With LDA, we obtain for Ti2ZrC3 in I4/mmm a heat of formation of -0.85 eV atom⁻¹.